Calculated properties

| crystal | symmetry | case | method | electronic specific heat coefficient [mJ/(mol K²)] |
|---|---|---|---|---|
| Cr2SrC2 | I4/mmm, No. 139 | ε_biax = +1% in the (001) plane, all other strains zero | PBEsol+DMFT | 21.430 |